Calculated properties

PET-MAD, harmonic, on a structure that the potential relaxed and DFT didn't predicts that W₃C₂ (Amm2, orthorhombic) has a MLIP-predicted lowest ω_opt(Γ) (< 0 if imaginary) of 8 cm^-1, a maximum phonon frequency at Γ from a machine-learned interatomic potential (no NAC) of 879 cm^-1, a lowest phonon frequency at cell-doubling wavevectors from a machine-learning potential (negative if imaginary) of 4 cm^-1, a largest imaginary phonon frequency from a machine-learning potential (given as negative, 0 if none) of 0 cm^-1, a highest phonon frequency from a machine-learned interatomic potential of 879 cm^-1 and an average phonon frequency from a machine-learning interatomic potential of 335 cm^-1.
a learned potential, harmonic, on a structure that the potential relaxed and DFT didn't gives Pr3HfAs2F7 (P-3) a MLIP-predicted lowest ω_opt(Γ) (< 0 if imaginary) of 27 cm^-1, a maximum phonon frequency at Γ from a machine-learned interatomic potential (no NAC) of 472 cm^-1, a lowest phonon frequency at cell-doubling wavevectors from a machine-learning potential (negative if imaginary) of 14 cm^-1, a largest imaginary phonon frequency from a machine-learning potential (given as negative, 0 if none) of 0 cm^-1, a highest phonon frequency from a machine-learned interatomic potential of 477 cm^-1 and an average phonon frequency from a machine-learning interatomic potential of 221 cm^-1.